DFT-HSE06 predicts that a random mixed crystal of CuIn0.625Ga0.375Se2 (I-42d) has a calculated energy band gap of 1.0 eV.

DFT-PBEsol predicts that AlAsIn2P2 (I-4m2) (on the lattice of Ga2AlP2As) has a calculated energy band gap of 1.1 eV.

DFT-HSE06 gives CaO2 (Pna21) a calculated energy band gap of 5.8 eV.

r2SCAN+U predicts that CuFe2O14P4 (P21/c) has a calculated energy band gap of 1.9 eV.

r2SCAN+rVV10 gives Na2S3 (Cm) a calculated energy band gap of 1.7 eV.

DFT-r2SCAN gives Ag2BF6 (Pmc21) a calculated energy band gap of 0.0 eV.

DFT-HSE06 predicts that F10SrTi2 (C2/c) has a calculated energy band gap of 6.1 eV.

DFT-r2SCAN gives La2NPd (Cmcm) a calculated energy band gap of 0.0 eV.